Co7(TeO3)4Br6 (space group C2/c); HSE06 hybrid DFT; calculated band gap 3.8 eV
wurtz-stannite Ag2CdSiS4; r2SCAN meta-GGA; rms displacement along one axis at 0 K (Ag) 0.056 Å; rms displacement along one axis at 0 K (Cd) 0.048 Å; rms displacement along one axis at 0 K (Si) 0.049 Å; rms displacement along one axis at 0 K (S) 0.054 Å
Ca5Au2Sb (space group I4/mcm); r2SCAN meta-GGA; magnetic moment 0.1 μB/atom
TiCo5 (space group Cmmm); r2SCAN meta-GGA; absorption of a small sphere in water (400 to 700 nm) 9.0 μm²/μm³; absorption of a small sphere in water (700 to 1350 nm) 3.7 μm²/μm³
PrNi2Bi2 (space group P4/nmm); r2SCAN meta-GGA; wavelength (dip in reflectance) 430 nm; reflectance (dip in reflectance) 41 %
Y6Zn2AlIn3 (space group I4mm); PET-MAD-S 1.6 (machine-learned potential); lowest optical phonon at the zone centre (negative if imaginary) 61.27 cm⁻¹
RbCdPdF6 (space group Imma); r2SCAN meta-GGA; electron density of states mass 4.0 m_e; effective density of conduction states at 300 K 2e+20 per cm³; distance to the next conduction band of its spin 0.07 eV; hole mass 4.0 m_e; hole density of states mass 4.3 m_e; effective density of valence states at 300 K 2.2e+20 per cm³
Co3InSnS2 (space group R-3m), substitutional P impurity at the S site, at the chemical potential limit most favorable to the defect; r²SCAN with HSE06 band edges; formation energy with Fermi level at valence band top (charge 0) 1.31 eV; formation energy with Fermi level at valence band top (charge -1) 1.31 eV
Sc2NiPt3Si4 (space group P-4m2); r2SCAN meta-GGA; mean Bader basin volume (Sc) 11.1 Å³; mean Bader basin volume (Ni) 12.8 Å³; mean Bader basin volume (Pt) 24.8 Å³; mean Bader basin volume (Si) 11.7 Å³
MgZnSe2 (space group I-42d); r²SCAN+rVV10 shifted to the HSE06 gap; refractive index at 589 nm (across c) 2.38; refractive index at 589 nm (along c) 2.39
Cu2CoSnSe4 (space group I-4); r2SCAN meta-GGA; mean Bader basin volume (Cu) 15.2 Å³; mean Bader basin volume (Co) 14.4 Å³; mean Bader basin volume (Sn) 21.8 Å³; mean Bader basin volume (Se) 28.6 Å³
B8 MgTe, ε_biax = +3% in the (11-20) plane, all other strains zero; r2SCAN meta-GGA; lowest optical phonon at the zone centre (negative if imaginary) 81.04 cm⁻¹; mean electronic relative permittivity 7.583; long-wavelength refractive index (mean over directions) 2.754